Calculated properties

NbReSi (space group P$\bar{6}$2m), (10$\bar{1}$0) facet, 17.7 Å thin film by PBE → work function 4.6 eV
Zn$_2$SSe (space group Pmc2$_1$), (010) facet, 13.4 Å thin film by PBEsol → surface electron affinity 3.9 eV
MoAl$_3$ (space group Pm$\bar{3}$m) by SevenNet-0 (machine-learned potential) (remark: without LO-TO splitting) → highest zone-center phonon frequency 199 cm-1
CsH$_4$F$_5$ (space group I$\bar{4}$) by r²SCAN → net magnetic moment 0.0 μB/atom
MgZnTe2 (space group P3m1) by PBEsol (remark: without LO-TO splitting) → highest zone-center phonon frequency 263 cm-1
Sb$_2$S$_3$ (space group Pnma), two-dimensional crystal, layer number N = 1 by SevenNet-0+D3(BJ) (machine-learned potential) → cleavage energy 0.5 J/m2
KBa$_4$Zn$_2$Al$_3$Sb (space group P$\bar{6}$m2) by r²SCAN → density 4.41 g/cm³, energy above competing phases 43 meV/atom, cohesive energy 2.75 eV/atom, states at Fermi level 0.14 per eV per atom
Mn(SeO$_3$)$_2$ (space group Pa$\bar{3}$) by r²SCAN → density 4.36 g/cm³, energy above competing phases 8 meV/atom, cohesive energy 4.01 eV/atom
LiBF$_4$ (space group I$\bar{4}$) by PBE0 → computed least direct gap 11.03 eV, density 1.62 g/cm³, energy above competing phases -93 meV/atom; vs observed: LiBF4 (orthorhombic): density 1.967 g/cm³
GaSbBP3 (space group P3m1), on the lattice of GaAlBP3 by PBE → density of states within about 0.2 eV of the Fermi level 0.522 states/eV per atom
CaCdSi$_2$O$_4$(OH)$_4$ (space group P1) by r²SCAN+rVV10 → computed band gap 4.4 eV
LiRuO3 (space group R3c), double counting: following, kelvin: 600 by PBEsol+DMFT at 600 K, paramagnetic → paramagnet's gap by DMFT 0.0 eV, mass enhancement by DMFT 2.0, electronic heat capacity coefficient γ by DMFT, per formula unit 17.5 mJ/(mol K²), paramagnet's largest lasting local moment along one axis by DMFT 0.9 μB, largest instantaneous local moment along one axis by DMFT 1.90 μB
LaNbO$_3$ (space group Pnma), double counting: following, kelvin: 600 by PBEsol+DMFT at 600 K → magnetic ions' share of the states at the poorer edge of the gap by DMFT, taken as 0 if there is no gap or a wide band sets it 0.0 %
zinc blende SiC, -0.5% isotropic strain within the (001) plane by GFN1-xTB (tight binding) → energy relative to the unstrained cell 0.619 meV/atom, mean in-plane stress, positive in tension -1.769 GPa
LiAlH4 (space group Cc) by r²SCAN → formation energy -0.2 eV/atom; vs observed: LiAlH4 (P21/c): formation enthalpy -116.3 kJ/mol (298.15 K)
Li2Sc3O5 (space group C2/m) by r²SCAN → net magnetic moment 0.0 μB/atom